Simulation summary

Calculations on Ni6AlSi (P4/mmm) with PET-OMat-S (machine-learned potential) yield a volume of the unit cell of 87.70 Å³ and a number of formula units Z of 1. With HSE06, we obtain for Ti4Ta4SiGe3 (Amm2) a unit cell volume of 403.4 Å³, a number of formula units Z of 2 and a volume per atom of 16.81 Å³.